SrLa<sub>2</sub>Fe<sub>2</sub>O<sub>7</sub> (space group I4mm) / r²SCAN+U / current spin polarization P (maximized over direction): 0.0 % / maximal altermagnetic spin-splitting energy: 0.00 eV / mean altermagnetic band splitting: 0.000 eV
monoclinic double perovskite strontium cobalt tungstate / r²SCAN+U / current spin polarization P (maximized over direction): 0.0 % / maximal altermagnetic spin-splitting energy: 0.00 eV / mean altermagnetic band splitting: 0.000 eV / E(lowest non-altermagnetic order) − E(lowest altermagnetic order): -8.3 meV per magnetic atom
BaRu2O6 (space group Fm-3m) / r²SCAN+rVV10 / current spin polarization P (maximized over direction): 0.0 % / maximal altermagnetic spin-splitting energy: 0.00 eV / mean altermagnetic band splitting: 0.000 eV
Fe<sub>2</sub>UO<sub>6</sub> (space group P4<sub>2</sub>/mnm) / r²SCAN+U / current spin polarization P (maximized over direction): 0.0 % / maximal altermagnetic spin-splitting energy: 0.00 eV / mean altermagnetic band splitting: 0.000 eV / E(lowest non-altermagnetic order) − E(lowest altermagnetic order): -11.0 meV per magnetic atom
KCuMnF<sub>6</sub> (space group P2/m) / DFT (r2SCAN) / current spin polarization P (maximized over direction): 0.0 % / maximal altermagnetic spin-splitting energy: 0.00 eV / mean altermagnetic band splitting: 0.000 eV
corundum-type chromium sesquioxide / DFT (r2SCAN) / current spin polarization P (maximized over direction): 0.0 % / maximal altermagnetic spin-splitting energy: 0.00 eV / mean altermagnetic band splitting: 0.000 eV / E(lowest non-altermagnetic order) − E(lowest altermagnetic order): -63.2 meV per magnetic atom
NiReO<sub>4</sub> (space group P2<sub>1</sub>/c) / r²SCAN+U / current spin polarization P (maximized over direction): 0.0 % / maximal altermagnetic spin-splitting energy: 0.00 eV / mean altermagnetic band splitting: 0.000 eV / E(lowest non-altermagnetic order) − E(lowest altermagnetic order): -6.9 meV per magnetic atom
MnBO<sub>3</sub> (space group C2/c) / r²SCAN+U / current spin polarization P (maximized over direction): 0.0 % / maximal altermagnetic spin-splitting energy: 0.00 eV / mean altermagnetic band splitting: 0.000 eV / E(lowest non-altermagnetic order) − E(lowest altermagnetic order): -20.4 meV per magnetic atom